Simulation summary

Q: What does DFT-HSE06 give for a N-for-Se substitution in rhombohedral AgBiSe2 (#166)?
A: The transition level above valence band (0/-1) is 0.00 eV and the transition level below conduction band (0/-1) is 0.72 eV.